{"compound": "MgBe2N2", "space_group": "P-3m1", "system": "+1% uniaxial strain along [0001], other dimensions held", "method": "GGA-PBEsol", "energy relative to the unstrained cell [meV/atom]": 0.799, "uniaxial stress, positive in tension [GPa]": 4.025}
{"compound": "zinc-blende SiGe", "system": "-1.6% biaxial strain in the (001) plane", "method": "GFN1-xTB (tight binding)", "energy relative to the unstrained cell [meV/atom]": 4.484, "mean in-plane stress, positive in tension [GPa]": -1.959}
{"compound": "SnSb2S2Te2", "system": "2D slab, -0.5% biaxial strain in its plane", "method": "GGA-PBEsol", "energy relative to the unstrained cell [meV/atom]": 0.384, "mean in-plane stress, positive in tension [N/m]": -0.548}
{"compound": "bcc vanadium", "system": "+1% biaxial strain in the (001) plane", "method": "MEAM (force field)", "energy relative to the unstrained cell [meV/atom]": 1.973, "mean in-plane stress, positive in tension [GPa]": 2.259}
{"compound": "Ir2CoNi5Si8", "space_group": "Pm", "system": "+2% uniaxial strain along [010]", "method": "GFN1-xTB (tight binding)", "remark": "doubtful: it relaxed to a cell whose proportions differ from the given one's by over 8%", "energy relative to the unstrained cell [meV/atom]": 1.610, "uniaxial stress, positive in tension [GPa]": 1.701}
{"compound": "W2GeSi3", "space_group": "Amm2", "system": "-0.75% biaxial strain in the (001) plane", "method": "MACE-MPA-0 (machine-learned potential)", "energy relative to the unstrained cell [meV/atom]": 2.975, "mean in-plane stress, positive in tension [GPa]": -4.635}
{"compound": "Sn2SiGeO8", "space_group": "Pmmm", "system": "+1% biaxial strain in the (001) plane, other dimensions held", "method": "AM05", "energy relative to the unstrained cell [meV/atom]": 3.852, "mean in-plane stress, positive in tension [GPa]": 5.542}
{"compound": "Sr2ZnN2", "space_group": "I4/mmm", "system": "+0.75% biaxial strain in the (001) plane", "method": "vdW-DF-C09", "energy relative to the unstrained cell [meV/atom]": 1.007, "mean in-plane stress, positive in tension [GPa]": 1.171}
{"compound": "Hf3Nb3CrN7", "space_group": "Cm", "system": "+1.5% biaxial strain in the (010) plane", "method": "SevenNet-0 (machine-learned potential)", "energy relative to the unstrained cell [meV/atom]": 5.893, "mean in-plane stress, positive in tension [GPa]": 5.683}
{"compound": "Co2GeSi", "space_group": "P2_1", "system": "+4.5% shear strain between [001] and [010]", "method": "MACE-MPA-0 (machine-learned potential)", "energy relative to the unstrained cell [meV/atom]": 8.057, "shear stress [GPa]": 4.955}
{"compound": "potassium lanthanum sulfide", "space_group": "R-3m", "system": "+4.5% biaxial strain in the (0001) plane, other dimensions held", "method": "DFT-LDA", "energy relative to the unstrained cell [meV/atom]": 38.58, "mean in-plane stress, positive in tension [GPa]": 4.606}
{"compound": "NbTi3O8", "space_group": "C2/m", "system": "-2% biaxial strain in the (001) plane", "method": "PET-OMat-S (machine-learned potential)", "energy relative to the unstrained cell [meV/atom]": 8.280, "mean in-plane stress, positive in tension [GPa]": -5.888}
{"compound": "Pt2Al3", "space_group": "P-3m1", "system": "+1% uniaxial strain along [0001], other dimensions held", "method": "MACE-MPA-0 (machine-learned potential)", "energy relative to the unstrained cell [meV/atom]": 1.313, "uniaxial stress, positive in tension [GPa]": 2.558}
{"compound": "beta-tin", "space_group": "I4_1/amd", "system": "-1.6% biaxial strain in the (001) plane", "method": "GFN1-xTB (tight binding)", "energy relative to the unstrained cell [meV/atom]": 9.569, "mean in-plane stress, positive in tension [GPa]": -4.571}
{"compound": "zinc-blende aluminum phosphide", "space_group": "F-43m", "system": "-4.5% biaxial strain in the (001) plane, other dimensions held", "method": "GFN1-xTB (tight binding)", "energy relative to the unstrained cell [meV/atom]": 47.93, "mean in-plane stress, positive in tension [GPa]": -8.850}
{"compound": "MgZnSe2", "space_group": "P4/mmm", "system": "+4.5% shear strain between [110] and [001]", "method": "WC", "energy relative to the unstrained cell [meV/atom]": 4.885, "shear stress [GPa]": 1.749}
{"compound": "Cu2PbGeSe4", "space_group": "I-4", "system": "-3% biaxial strain in the (001) plane", "method": "GGA-PBE", "energy relative to the unstrained cell [meV/atom]": 6.916, "mean in-plane stress, positive in tension [GPa]": -1.420}
{"compound": "6H-silicon carbide", "system": "+1.6% biaxial strain in the (11-20) plane", "method": "MEAM (force field)", "energy relative to the unstrained cell [meV/atom]": 7.818, "mean in-plane stress, positive in tension [GPa]": 7.444}
{"compound": "aluminum", "space_group": "Fm-3m", "system": "+0.75% biaxial strain in the (001) plane", "method": "EAM (force field)", "energy relative to the unstrained cell [meV/atom]": 0.632, "mean in-plane stress, positive in tension [GPa]": 0.811}
{"compound": "Zr2Mo2C3Si", "space_group": "P6_3mc", "system": "+1.5% uniaxial strain along [1-100], other dimensions held", "method": "PET-MAD-S 1.6 (machine-learned potential)", "energy relative to the unstrained cell [meV/atom]": 3.113, "uniaxial stress, positive in tension [GPa]": 5.086}
{"compound": "BaMg2Sb2", "space_group": "P-3m1", "system": "+1.6% biaxial strain in the (0001) plane, other dimensions held", "method": "GGA-PBEsol", "energy relative to the unstrained cell [meV/atom]": 4.702, "mean in-plane stress, positive in tension [GPa]": 1.458}
{"compound": "2H-tin disulfide", "space_group": "P-3m1", "system": "+1.5% biaxial strain in the (0001) plane, other dimensions held", "method": "r²SCAN+rVV10", "energy relative to the unstrained cell [meV/atom]": 5.381, "mean in-plane stress, positive in tension [GPa]": 2.440}
{"compound": "InGaN2", "space_group": "R3m", "system": "+3.6% uniaxial strain along [0001], other dimensions held", "method": "DFT-LDA", "energy relative to the unstrained cell [meV/atom]": 17.13, "uniaxial stress, positive in tension [GPa]": 11.23}
{"compound": "AlB2P2As", "space_group": "I-4m2", "system": "+0.5% uniaxial strain along [001]", "method": "DFT-LDA", "energy relative to the unstrained cell [meV/atom]": 0.254, "uniaxial stress, positive in tension [GPa]": 1.113}